Calculated properties

[HSE06] Mn1 Ta3 (space group Pm-3n), Va(Mn)× defect, 32-atom supercell, Mn-rich conditions (remark: doubtful: it includes the strain energy of another functional's geometry): defect formation energy = 1.05 eV
[r²SCAN+SOC] C4 Mo1 Nb2 Ti1 (space group I-4m2), Ti(Nb)× defect (site 2 of 2), relative to the pure elements, supercell of 32 atoms: defect formation energy = -0.97 eV
[HSE06] HfTi4C5 (space group C2/m), neutral Ti vacancy (site 1 of 2), 30-atom cell, from the pure elements (remark: doubtful: it includes the strain energy of another functional's geometry): defect formation energy = 10.27 eV
[PET-MAD-S 1.6+D3(BJ) (machine-learned potential)] At1 La1 Ni1 O6 (space group P312), Ar(i)× defect, relative to the pure elements, supercell of 27 atoms: defect formation energy = 2.74 eV
[rVV10] S2 Se6 Ta1 W3 (space group P-6m2), S(i)× defect, relative to the pure elements, supercell of 48 atoms: defect formation energy = 1.63 eV
[r²SCAN+U] Mn3 O6 W1 (space group R-3), Va(O)× defect, in the oxygen-rich limit: defect formation energy = 4.81 eV
[r2SCAN] Mn2Ga5 (space group P4/mbm), neutral Mn vacancy, Mn-rich: defect formation energy = 0.92 eV
[TM] Hf1 Ni4 P2 (space group P4_2/mnm), P(Ni)× defect, relative to the pure elements, supercell of 28 atoms (remark: doubtful: it includes the strain energy of another functional's geometry): defect formation energy = 1.41 eV
[vdW-DF3-opt2] In1 Pd6 W1 (space group P4/mmm), Va(W)× defect, relative to the pure elements, supercell of 32 atoms (remark: doubtful: it includes the strain energy of another functional's geometry): defect formation energy = -0.04 eV
[HSE06] Hf6 Sb2 V1 (space group P31m), Hf(Sb)× defect, relative to the pure elements, supercell of 27 atoms (remark: doubtful: it includes the strain energy of another functional's geometry): defect formation energy = 3.37 eV
[r2SCAN] Ag7Sn (space group Fm-3m), neutral Ag interstitial, 32-atom cell, Sn-rich: defect formation energy = 2.91 eV
[r2SCAN] Ga3 K1 (space group I-4m2), Va(Ga)× defect, Wyckoff 8i, x = 0.31, y = 0, z = 0.39, gallium-rich growth: defect formation energy = 1.09 eV
[r2SCAN] La3 Pd4 Zn4 (space group Immm), Va(Zn)× defect, in the zinc-rich limit: defect formation energy = 1.19 eV
[r2SCAN] tetragonal Y2Ge2O7, Va(Y)× defect, in the yttrium-rich limit: defect formation energy = 15.05 eV
[HSE06] C1 Mo4 N7 Zr4 (space group Pm), Va(N)× defect (site 1 of 7), relative to the pure elements, supercell of 32 atoms (remark: doubtful: it includes the strain energy of another functional's geometry): defect formation energy = 2.57 eV
[r2SCAN] La3 N12 Re1 Sr1 W3 (space group R3), Va(N)× defect, in the nitrogen-rich limit: defect formation energy = 0.65 eV